{"compound": "Cs₃NbAl₂C₃", "space_group": "P-62m", "method": "PBE", "unit cell volume [Å³]": 206.4, "number of atoms in the cell": 9, "volume per atom [Å³]": 22.93}
{"compound": "Ti2AlB2", "space_group": "Cmmm", "method": "r2SCAN", "cell volume V [Å³]": 113.2, "number of formula units Z": 2}
{"compound": "Cs2KAgF6", "space_group": "Fm-3m", "method": "r2SCAN", "unit cell volume [Å³]": 781.2, "number of atoms in the cell": 40, "volume per atom [Å³]": 19.53}
{"compound": "8H-ZnS", "method": "SevenNet-0 (machine-learned potential)", "cell volume V [Å³]": 324.0, "number of formula units Z": 8}
{"compound": "BaLaNi₂P₂", "space_group": "P-3m1", "method": "r2SCAN", "volume of the conventional unit cell [Å³]": 123.5, "number of formula units Z": 1}
{"compound": "SrCdCu4O6", "space_group": "Pmm2", "method": "r2SCAN", "volume of the conventional unit cell [Å³]": 151.2, "number of formula units Z": 1}
{"compound": "CaMn₂F₁₀", "space_group": "C2", "method": "PBE+U", "cell volume (Z = 2) [Å³]": 396.5}
{"compound": "Cs₂SnTe₃", "space_group": "C2/m", "method": "r2SCAN+rVV10", "cell volume (Z = 4) [Å³]": 1117}
{"compound": "CeGaTe₂", "space_group": "P2₁/m", "method": "r2SCAN+rVV10", "unit cell volume [Å³]": 229.4, "number of atoms in the cell": 8}
{"compound": "RbBH4", "space_group": "P42/nmc", "method": "r2SCAN", "unit cell volume (Z = 2) [Å³]": 165.7}
{"compound": "KRb2Cu3P2", "space_group": "R-3m", "method": "PBEsol", "volume of the unit cell (hexagonal axes) [Å³]": 583.4, "number of formula units Z": 3}
{"compound": "CaEu₃N₂H₂", "space_group": "Cm", "method": "r2SCAN", "cell volume [Å³]": 271.8, "number of atoms in the cell": 16}
{"compound": "ZnCd₃S₄", "space_group": "Cm", "method": "PBEsol", "conventional cell volume [Å³]": 370.8, "number of formula units Z": 2}
{"compound": "La4CSe2S", "space_group": "P2/m", "method": "r2SCAN+rVV10", "conventional cell volume [Å³]": 205.6, "number of atoms in the cell": 8, "volume per atom [Å³]": 25.70}
{"compound": "Ca₂CoMoO₆", "space_group": "I4/m", "method": "SevenNet-0 (machine-learned potential)", "volume of the conventional unit cell (20 atoms) [Å³]": 240.5, "volume per atom [Å³]": 12.03}
{"compound": "VSiSb", "space_group": "P4/nmm", "method": "PBEsol", "unit cell volume (Z = 2) [Å³]": 96.14}